Within DFT (r2SCAN), lithium tantalum oxide (LiTaO2) (P63/mmc) (T = 600 K) is found to have a lattice thermal conductivity within one 100 nm grain (a) of 12 W/(m K), a lattice thermal conductivity within one 100 nm grain (b) of 12 W/(m K) and a lattice thermal conductivity within one 100 nm grain (c) of 1.8 W/(m K).